Crystal, Symmetry, Theory, 4d orbital population per Pd atom (occupied states), Normalized first moment of the occupied Pd 4d projected density of states about EF [eV], 3d orbital population per Cu atom (occupied states), Normalized first moment of the occupied Cu 3d projected density of states about EF [eV], 5d orbital population per Au atom (occupied states), Normalized first moment of the occupied Au 5d projected density of states about EF [eV]
Pd5Cu2Au, "Immm, #71", DFT (r2SCAN), 9.4, -2.48, 9.8, -2.04, 9.7, -4.03